DFT results

- Hf0.1818Si0.1818N0.1818O0.4545 glass, Ti at the Hf position, mean over sites: HSE06 (remark: this method missed its lab check in oxides; a learned potential made the glass) vertical charge transition level above the VBM, charge +1 to 0 1.89 eV, vertical CTL (+1 → 0) depth from the CBM 2.54 eV, vertical charge transition level above the VBM, charge 0 to -1 3.89 eV, vertical CTL (0 → -1) depth from the CBM 0.49 eV, vertical charge transition level above the VBM, charge -1 to 0 1.69 eV, vertical CTL (-1 → 0) depth from the CBM 2.70 eV
- Y0.4O0.6 glass, interstitial Cu atom, mean over sites: HSE06 (remark: this method missed its lab check; a learned potential made the glass; only 1 of 5 sites gave a value) vertical charge transition level above the VBM, charge +1 to 0 5.18 eV, vertical CTL (+1 → 0) depth from the CBM 0.04 eV
- Al0.4O0.6 glass, Ag at the Al position, mean over sites: HSE06 (remark: this method missed its lab check; a learned potential made the glass; only 1 of 6 sites gave a value) vertical charge transition level above the VBM, charge +1 to 0 1.53 eV, vertical CTL (+1 → 0) depth from the CBM 4.14 eV, vertical charge transition level above the VBM, charge 0 to +1 -0.34 eV, vertical CTL (0 → +1) depth from the CBM 6.02 eV